Calculated properties

| Formula | Space group | Theory | Remark | M$_{tot}$ per f.u. [μ_B] |
|---|---|---|---|---|
| TiNb6Se13 | P63/m | r²SCAN+rVV10 | the magnetic order is undecided | 0.00 |
| Li2Y2FeS5 | P3m1 | DFT-r2SCAN | the magnetic order is undecided | 0.00 |
| Rh$_2$CrTe$_4$ | C2/m | DFT-r2SCAN | other calculations of this phase find no net moment | 3.98 |
| CrInCdS$_4$ | Imma | DFT-r2SCAN | - | 0.00 |
| Hf2S3 | Fddd | DFT-r2SCAN | - | 0.00 |
| Y$_3$O$_2$NS | P6$_3$mc | DFT-HSE06 | - | 0.00 |
| NbLi$_3$Te$_4$ | P$\bar{4}$3m | DFT-r2SCAN | - | 0.00 |
| double perovskite Ba2MnWO6 | Fm-3m | r²SCAN+U | - | 0.00 |
| BiSrO$_2$Br | Cmcm | DFT-r2SCAN | - | 0.00 |
| Cd3InNS3 | Cm | r²SCAN+rVV10 | - | 0.00 |
| TaCrN2 | P4/mmm | DFT-HSE06 | another spin order may be lower | 2.44 |
| Ca2AcCu2Si2 | C2/m | DFT-r2SCAN | - | 0.00 |
| Al$_{16}$InAg$_{15}$Te$_8$S$_{24}$ | P1 | r²SCANh | - | 0.00 |
| Fe$_3$K$_2$RbF$_9$ | P6$_3$/mmc | DFT-r2SCAN | another spin order may be lower | 8.05 |
| KNO | P2$_1$/c | DFT-r2SCAN | - | 0.00 |
| NbCoNiAl | F-43m | DFT-PBEsol | other calculations of this phase find no net moment | 0.78 |
| HfZr11Si6 | Fmm2 | DFT-r2SCAN | - | 0.00 |
| In$_2$CuS$_3$Cl | R$\bar{3}$m | DFT-r2SCAN | - | 0.00 |
| AmFe$_2$CaO$_6$ | P2$_1$ | r²SCAN+U | - | 0.00 |
| B20 MnSi | P213 | DFT-PBEsol | - | 0.92 |
| Cu$_2$Na$_2$TeO$_6$ | C2/m | r²SCAN+rVV10 | - | 0.00 |
| MgDy$_2$Si$_2$ | P4/mbm | DFT-r2SCAN | 4f moments left out | 0.00 |
| BiZr$_5$ | R32 | DFT-r2SCAN | - | 0.00 |
| MnMgC2O6 | R-3 | LDA+U | other calculations of this phase find no net moment | 5.0 |